Simulation summary

According to r2SCAN, the Cr-Ni-Al compound CrNi₅Al₆ (Cmmm) has an E_f of -0.55 eV/atom.